We ran r2SCAN+rVV10 on La6As3P2Te (space group C2/m) and found that its Te 5p projected DOS at the Fermi level (states/eV per Te atom) is 0.042.